## HgSnAsSb (R3m)
PET-OMat-S (machine-learned potential) results
lowest zone-center optical phonon frequency (negative if imaginary): 29.26 cm^-1

## MnZr<sub>4</sub>P<sub>6</sub>O<sub>24</sub> (R-3)
r2SCAN+U results
average Bader volume per Mn atom: 12.3 Å3
average Bader volume per Zr atom: 10.2 Å3
average Bader volume per P atom: 2.8 Å3
average Bader volume per O atom: 16.9 Å3

## HfTiAsP (P-6m2)
r²SCAN results
formation energy per atom: -1.3 eV per atom

## LaYSbTe (R3m)
r2SCAN+rVV10 results
stiffness coefficient c<sub>11</sub>: 107 GPa
stiffness coefficient c<sub>12</sub>: 32.1 GPa
stiffness coefficient c<sub>13</sub>: 48.5 GPa
stiffness coefficient c<sub>33</sub>: 88.0 GPa
stiffness coefficient c<sub>44</sub>: 53.1 GPa
stiffness coefficient c<sub>14</sub>: 23.0 GPa

## NaDySiO4 (Pnma)
r²SCAN results
VB1–VB2 splitting: 0.00 eV

## MoNi2Rh (Pmmn)
r²SCAN results
Ni quadrupolar coupling constant C<sub>Q</sub> (absolute value): 5.22 MHz
highest zero-field quadrupole resonance frequency of the Ni nuclei: 2.72 MHz
zz component of the Rh electric-field-gradient tensor in its principal axis system: 6.45 ×10²¹ V/m²
asymmetry parameter η of the Rh EFG tensor: 0.66

## Nb7Ru6B8 (P6/m), (21-30) surface, ending in Nb (out of Nb3B2) over Ru, half a plane of Nb4B4, B, Ru, Ru, Nb2B2 (out of Nb3B2) and Ru
r²SCAN results
isotropic surface stress f (tensile positive): 2.2 N/m

## LiS (P6<sub>3</sub>/mmc), biaxially strained by +3% in the (0001) plane
HSE results
calculated bandgap: 2.4 eV

## HfErN<sub>2</sub> (R-3m)
r²SCAN results
remark: 4f moments left out
net magnetization: 0.0 μB per atom

## Ba2Pt3NbO12 (C2)
HSE results
calculated bandgap: 0.0 eV

## ScMgMo (P4/nmm)
r²SCAN results
plasma frequency: 3.99 eV
root-mean-square Fermi velocity: 4.37 ×10⁵ m/s
ρ<sub>0λ</sub> product: 14.5 ×10⁻¹⁶ Ω m²
smallest principal plasma frequency: 2.76 eV
maximum plasma frequency: 4.48 eV
ρλ along the most favorable axis: 12.2 ×10⁻¹⁶ Ω m²

## ScCoCu<sub>2</sub>O<sub>5</sub> (P-1)
r2SCAN+U results
formation energy per atom: -1.7 eV per atom

## InPdSb (Fmmm)
r²SCAN results
lowest zone-center optical phonon frequency (negative if imaginary): 47.68 cm^-1

## ZnSiN<sub>2</sub> (I-42d), biaxially strained by -1% in the (110) plane
HSE results
V/N: 10 Å^3/atom

## Ba2Ge (Pnma)
r²SCAN results
b-axis hole mass m<sub>h</sub>,b: 0.22 m_e
hole effective mass along [100]: 1.1 m_e
hole effective mass along the c axis: 1.2 m_e

## Sn<sub>6</sub>Fe<sub>6</sub>Sc (P6/mmm), neutral Fe monovacancy (V<sub>Fe</sub>), under iron-rich conditions
r²SCAN results
formation energy without structural relaxation: 0.85 eV
change in net magnetisation: 3.2 μB

## Ga<sub>6</sub>Cr<sub>2</sub>Hf<sub>3</sub> (Pmmn)
r²SCAN results
stiffness coefficient c<sub>44</sub>: 58.4 GPa
stiffness coefficient c<sub>55</sub>: 76.2 GPa
stiffness coefficient c<sub>66</sub>: 77.9 GPa

## Au<sub>3</sub>MgBa<sub>6</sub> (P2<sub>1</sub>/m)
r²SCAN results
formation energy per atom: -0.4 eV per atom

## BS<sub>2</sub> (P2<sub>1</sub>/c), substitutional Br impurity at the S site (Br<sub>S</sub>), 4e site at (0.24, 0.03, 0.27), most favorable growth conditions for the defect
r2SCAN+rVV10 with HSE06 band edges results
defect formation energy at the valence band maximum (q = +1): 1.45 eV
defect formation energy at the valence band maximum (q = 0): 2.52 eV
defect formation energy at the valence band maximum (q = -1): 4.19 eV

## C17H16OS (P-1)
r2SCAN+rVV10 results
bulk/shear modulus ratio: 3.06
longitudinal elastic wave velocity (v<sub>l</sub>): 3.51 km/s
transverse elastic wave velocity v<sub>t</sub>: 1.67 km/s
average elastic wave velocity v<sub>m</sub>: 1.88 km/s
Debye temperature T<sub>D</sub>: 266 K
minimum lattice thermal conductivity: 0.86 W/(m K)

## CuMgCa<sub>2</sub> (Cmcm)
r²SCAN results
electronic density of states at the Fermi level N(E<sub>F</sub>): 0.72 per eV per atom

## ordered BaSe<sub>0.25</sub>S<sub>0.75</sub> (P2/m)
r2SCAN+rVV10 results
remark: without LO-TO splitting
top zone-centre optical mode: 242 cm^-1

## Ag<sub>2</sub>GeTeS<sub>2</sub> (Imm2), S-on-Ge antisite defect (S<sub>Ge</sub>)
r2SCAN+rVV10 with HSE06 band edges results
unpaired-electron count n<sub>unp</sub> at a net charge of +1: 1
unpaired-electron count n<sub>unp</sub> at a net charge of 0: 0.00
unpaired-electron count n<sub>unp</sub> at a net charge of -1: 1

## PbI<sub>2</sub>/SnS van der Waals heterostructure
HSE06 with r2SCAN's spin-orbit shift results
calculated E<sub>g</sub>(SnS): 2.13 eV
calculated E<sub>g</sub>(PbI<sub>2</sub>): 2.54 eV

## Mg2Zn3O5 (R3m)
GGA-PBEsol results
orientationally averaged effective hole mass (harmonic average): 0.741 m_e

## Al<sub>2</sub>Co<sub>2</sub>GeO<sub>8</sub> (C2/m)
r2SCAN+U results
shear modulus: 107 GPa
Young's modulus E: 272 GPa

## ZnAs<sub>2</sub> (P2<sub>1</sub>/c), start: r²SCAN
GW (G0W0 from r2SCAN) results
calculated bandgap: 1.0 eV
experiment: band gap = 0.92 eV

## Pt<sub>4</sub>BaB<sub>4</sub> (001) surface (I4/m), t<sub>film</sub> = 5.3 Å
HSE results
remark: doubtful: it includes the strain energy of another functional's geometry
γ<sub>surf</sub>: 1.4 J m⁻²

## CaF2 (P-62m), neutral Ca vacancy (site 2 of 2), 27-atom cell
r²SCAN results
M<sub>tot</sub> per cell: 2 μB
largest local spin magnetic moment μ<sub>spin</sub>: 0.323 μB

## CdPb<sub>3</sub>S<sub>2</sub>Se<sub>2</sub> (R3m), -3% [11-20] uniaxial strain
GGA-PBEsol results
remark: without LO-TO splitting
top zone-centre optical mode: 233 cm^-1

## CsUP<sub>2</sub>O<sub>8</sub> (C2/m)
r2SCAN+U results
shear modulus: 15.2 GPa
Young's modulus E: 37.5 GPa
Poisson coefficient: 0.23
crystallographic density D<sub>x</sub>: 4.18 g/cm³
inverse volume compressibility: 18.5 GPa
universal elastic anisotropy index: 1.7

## La2CuSnS5 (Cmc21)
r²SCAN results
zz component of the Cu electric-field-gradient tensor in its principal axis system: 6.34 ×10²¹ V/m²
asymmetry parameter η of the Cu EFG tensor: 0.31
Cu quadrupolar coupling constant C<sub>Q</sub> (absolute value): 33.7 MHz
highest zero-field quadrupole resonance frequency of the Cu nuclei: 17.1 MHz
zz component of the Sn electric-field-gradient tensor in its principal axis system: -3.37 ×10²¹ V/m²
asymmetry parameter η of the Sn EFG tensor: 0.12